Simulation summary

Within PBE, AgPt (space group P4/mmm, no. 123) is found to have a unit cell volume of 33.22 Å³, a number of formula units Z of 1 and a volume per atom of 16.61 Å³.
In2GeS (space group R3m, no. 160) was studied in PBE, where its cell volume (hexagonal axes) equals 356.4 Å³, its number of formula units Z equals 3 and its volume per atom equals 29.70 Å³.
Within PET-OMAD-S (machine-learned potential), PbGeTi2O6 (space group P4/mmm, no. 123) is found to have a unit-cell volume of 116.8 Å³, a number of formula units Z of 1 and a volume per atom of 11.68 Å³.
Within MACE-MPA-0 (machine-learned potential), Pb2HfTiO6 (space group R3m, no. 160) is found to have a volume of the unit cell (hexagonal axes) of 411.9 Å³ and a number of formula units Z of 3.